## PdCu2Ag (P4/mmm)
r2SCAN results
mean Bader effective charge Q_B of Pd: -0.33 e
mean Bader effective charge Q_B of Cu: 0.19 e
mean Bader effective charge Q_B of Ag: -0.04 e

## Hg₂TlCsSe₄ (I222, no. 23)
r²SCAN+rVV10 results
mean Bader effective charge Q_B of Cs: 0.80 e
mean Bader effective charge Q_B of Tl: 0.75 e
mean Bader effective charge Q_B of Hg: 0.35 e
mean Bader effective charge Q_B of Se: -0.56 e

## SnAg₂BaSe₂S₂ (C2, no. 5)
r²SCAN+rVV10 results
mean Bader effective charge Q_B of Ag: 0.33 e
mean Bader effective charge Q_B of Ba: 1.52 e
mean Bader effective charge Q_B of Sn: 1.44 e
mean Bader effective charge Q_B of Se: -0.85 e
mean Bader effective charge Q_B of S: -0.96 e

## ZnK₂Cl₂F₂ (I4/mmm, no. 139)
r2SCAN results
mean Bader effective charge Q_B of K: 0.86 e
mean Bader effective charge Q_B of Zn: 1.39 e
mean Bader effective charge Q_B of Cl: -0.74 e
mean Bader effective charge Q_B of F: -0.82 e

## GaZn₄Ca₂Ge₃ (P4̄m2, no. 115)
r2SCAN results
mean Bader effective charge Q_B of Ca: 1.41 e
mean Bader effective charge Q_B of Zn: 0.01 e
mean Bader effective charge Q_B of Ga: -0.23 e
mean Bader effective charge Q_B of Ge: -0.88 e

## AcBa₂NaTe₄ (P2/m, no. 10)
r²SCAN+rVV10 results
mean Bader effective charge Q_B of Na: 0.86 e
mean Bader effective charge Q_B of Ba: 1.40 e
mean Bader effective charge Q_B of Ac: 1.92 e
mean Bader effective charge Q_B of Te: -1.40 e

## CdBiSe₂I (C2/m, no. 12)
r²SCAN+rVV10 results
mean Bader effective charge Q_B of Bi: 1.13 e
mean Bader effective charge Q_B of Cd: 0.89 e
mean Bader effective charge Q_B of Se: -0.76 e
mean Bader effective charge Q_B of I: -0.50 e

## CrKFr₂F₆ (Fm3̄m, no. 225)
r²SCAN+U results
mean Bader effective charge Q_B of Fr: 0.94 e
mean Bader effective charge Q_B of K: 0.89 e
mean Bader effective charge Q_B of Cr: 2.05 e
mean Bader effective charge Q_B of F: -0.80 e